Simulation summary

Within r²SCAN+U, CuTi3Sn2P6O24 (P1) is found to have an electron effective mass m_e* at 5° to [1−11] of 7.5 mₑ and an electron effective mass m_e* at 11° to [11−1] of 30 mₑ.

Within DFT (r2SCAN), PdCaTeO6 (P-31c) is found to have an in-plane (ab) electron effective mass of 3.6 mₑ and an electron effective mass along [001] of 29 mₑ.